vdW-DF-cx run on Cs₂ZnGe₃Te₈ in P2₁2₁2₁, no. 19 finished: conventional cell volume (Z = 4) = 1963 Å³
r2SCAN run on CdAsP in Pna2₁, no. 33 finished: conventional cell volume = 303.5 Å³, number of atoms in the cell = 12
LDA run on In₂Ga₂AsSb₃ in P3m1, no. 156 finished: volume of the unit cell = 237.0 Å³, number of atoms in the cell = 8
r2SCAN run on Hg₄SSeTe₂ in Amm2, no. 38 finished: cell volume = 504.7 Å³, number of formula units Z = 2
HSE06 run on Nb4Mo2SiGe3 in Amm2 finished: volume of the unit cell (20 atoms) = 315.9 Å³
PBEsol run on Ag₃CuSn₂ in Amm2, no. 38 finished: volume of the unit cell = 218.2 Å³, number of atoms in the cell = 12
r2SCAN+rVV10 run on MgPdAl in Pnma, no. 62 finished: volume of the unit cell (Z = 4) = 197.5 Å³
LDA run on NiSiC in F4̄3m, no. 216 finished: unit cell volume (12 atoms) = 122.7 Å³
PBEsol run on GeHfO₄ in P2₁/m, no. 11 finished: cell volume V = 208.9 Å³, number of atoms in the cell = 12
r2SCAN+rVV10 run on NaDySe₂ in R3̄m, no. 166 finished: cell volume (hexagonal axes, Z = 3) = 300.0 Å³
r2SCAN run on Ba₂CoN₂ in C2/m, no. 12 finished: unit cell volume (20 atoms) = 406.3 Å³
r2SCAN run on CsCl₂F in Pnma, no. 62 finished: cell volume (Z = 4) = 453.0 Å³
r2SCAN+rVV10 run on Cs₂SiBr₆ in Fm3̄m, no. 225 finished: volume of the unit cell = 1179 Å³, number of formula units Z = 4
PET-OMat-S (machine-learned potential) run on As in Pm3̄m, no. 221 finished: unit cell volume (1 atom) = 20.38 Å³
rigid-ion Morse (force field) run on MgZnO₂ in P6̄m2, no. 187 finished: unit cell volume = 44.06 Å³, number of formula units Z = 1
r2SCANh run on Pb₂ThTiO₆ in P4mm, no. 99 finished: unit-cell volume (10 atoms) = 157.7 Å³
r2SCAN run on RbGaPH in P3m1, no. 156 finished: unit cell volume = 85.35 Å³, number of formula units Z = 1, volume per atom = 21.34 Å³
r2SCAN run on NdPtSn in Pnma, no. 62 finished: unit cell volume = 278.5 Å³, number of formula units Z = 4
TM run on NbO in R3̄m, no. 166 finished: volume of the conventional unit cell (hexagonal axes, Z = 3) = 65.17 Å³, volume per atom = 10.86 Å³
PBEsol run on Co2FeAl in I4/mmm finished: volume of the conventional unit cell (Z = 2) = 89.08 Å³
PBEsol run on RhNiAl in Fmmm, no. 69 finished: unit-cell volume (24 atoms) = 354.7 Å³
r2SCAN run on In₂GaAlN₄ in Pm, no. 6 finished: cell volume V = 104.6 Å³, number of atoms in the cell = 8
PBEsol run on HfNiSi in R3̄m, no. 166 finished: unit-cell volume (hexagonal axes, Z = 12) = 575.6 Å³
r2SCAN+rVV10 run on Sb₄S₅Cl₂ in Pnma, no. 62 finished: unit-cell volume = 1139 Å³, number of formula units Z = 4